{"formula": "CrTa2O5N", "sg": "Cmmm", "xc": "r²SCAN+U", "m_e* [m0]": 0.96}
{"formula": "Na2LiPuI6", "sg": "R3", "xc": "r²SCAN+rVV10", "m_e* [m0]": 24.00}
{"formula": "α-beryllium oxide", "case": "under uniaxial strain of -3.6% in the [1-100] direction", "xc": "MS1", "m_e* [m0]": 0.59}
{"formula": "Sr2Bi2O7", "sg": "Imma", "xc": "DFT (PBEsol)", "m_e* [m0]": 0.25}